First-principles data

- Ge2N2O [No. 36]: MS1 unit-cell volume 274.8 Å³, number of formula units Z 4
- HfZr2Pt4Ge4 [Immm]: GGA-PBEsol unit-cell volume (Z = 2) 371.2 Å³
- MgSn4N5 [No. 71]: HSE06 unit-cell volume 262.8 Å³, number of atoms in the cell 20
- Rh6IrAl [No. 123]: r²SCAN unit-cell volume 110.1 Å³, number of atoms in the cell 8, volume per atom 13.76 Å³
- NbWAl [P-6m2]: GGA-PBEsol unit-cell volume 49.26 Å³, number of atoms in the cell 3
- Hf2ZrO6 [No. 141]: r2SCAN0 unit-cell volume (Z = 4) 502.9 Å³, volume per atom 13.97 Å³
- Ta5Sn [No. 65]: rVV10 unit-cell volume 229.5 Å³, number of formula units Z 2
- TiPt2Cu [No. 59]: r²SCAN unit-cell volume 114.2 Å³, number of atoms in the cell 8, volume per atom 14.28 Å³
- NaLi2AsBr6 [R-3]: PET-OMat-S (machine-learned potential) unit-cell volume (hexagonal axes) 846.8 Å³, number of formula units Z 3
- CoGaAl2 [No. 136]: GGA-PBE unit-cell volume (16 atoms) 247.5 Å³, volume per atom 15.47 Å³
- cadmium monosulfide [No. 186]: GGA-PBEsol unit-cell volume (Z = 16) 790.5 Å³
- LaY3Al4O12 [No. 229]: r²SCAN unit-cell volume 408.0 Å³, number of atoms in the cell 40, volume per atom 10.20 Å³